{"formula": "FeGa3", "sg": "P4_2/mnm", "case": "(2 1 2) surface plane, no spin", "xc": "r²SCAN", "remark": "may be polar", "surface energy per unit area [J m⁻²]": 1.52}
{"formula": "Th2Cu7Al3", "sg": "P2/m", "case": "(0 1 0) surface plane", "xc": "r²SCAN", "surface energy per unit area [J m⁻²]": 1.71}
{"formula": "Cu2Al", "sg": "P63/mmc", "case": "(11-20) surface", "xc": "r²SCAN", "surface energy per unit area [J m⁻²]": 1.40}
{"formula": "Nd4Ti3SnO14", "sg": "R-3m", "case": "(10-14) surface plane", "xc": "r²SCAN", "surface energy per unit area [J m⁻²]": 1.26}